Within SevenNet-0 (machine-learned potential), GeSc2Te4 (space group Cccm) is found to have a volume of the conventional unit cell of 835.4 Å³ and a number of atoms in the cell of 28. Within r2SCAN meta-GGA, Co2Ni4B (space group P2_1/c) is found to have a unit-cell volume of 275.8 Å³, a number of formula units Z of 4 and a volume per atom of 9.850 Å³. In2Al3GaN6 (space group Cm) was studied in SCAN, where its unit-cell volume (Z = 2) equals 291.1 Å³. RbEuS2 (space group R-3m) was studied in r2SCAN meta-GGA, where its volume of the unit cell (hexagonal axes, 12 atoms) equals 349.0 Å³.